GaAl3As3Bi in #160 | DFT-r2SCAN | cell volume (hexagonal axes): 599.0 Å³ | number of atoms in the cell: 24
U2ZrB2N3 in #65 | DFT-r2SCAN | unit-cell volume: 188.8 Å³ | number of formula units Z: 2
Mg15PdHf8O32 in P1 | DFT-r2SCAN | unit-cell volume: 714.6 Å³ | number of atoms in the cell: 56 | volume per atom: 12.76 Å³
Ba2MnNiAs2N in #1 | DFT-PBEsol | volume of the conventional unit cell (Z = 1): 142.3 Å³
ZrAu2Zn in #225 | DFT-r2SCAN | conventional cell volume (16 atoms): 284.5 Å³
Re4Si7 in #8 | PBE0 | unit cell volume: 596.2 Å³ | number of formula units Z: 4
Bi2Co2O5 in #56 | r2SCAN+U+rVV10 | conventional cell volume (36 atoms): 544.7 Å³
Ti20CrAl11 in #123 | DFT-r2SCAN | unit cell volume: 524.8 Å³ | number of atoms in the cell: 32
Y5CuAu4 in #123 | DFT-r2SCAN | unit cell volume: 226.2 Å³ | number of atoms in the cell: 10
In2GaAlAs4 in #115 | PET-OMat-S+D3(BJ) (machine-learned potential) | volume of the unit cell: 204.6 Å³ | number of atoms in the cell: 8 | volume per atom: 25.57 Å³
1T-ZrTe2 | r2SCAN+rVV10 | unit-cell volume (Z = 1): 93.24 Å³
Sc2ZrO in #194 | DFT-HSE06 | unit cell volume (8 atoms): 139.1 Å³ | volume per atom: 17.39 Å³
Ru7Al in #225 | DFT-PBEsol | unit cell volume: 429.9 Å³ | number of atoms in the cell: 32
ScFeSb in #216 | DFT-r2SCAN | cell volume V (Z = 4): 243.2 Å³
HfTiO4 in #7 | DFT-PBE | cell volume V (12 atoms): 132.2 Å³ | volume per atom: 11.02 Å³
Na2AuSb in #63 | DFT-r2SCAN | cell volume: 410.9 Å³ | number of formula units Z: 4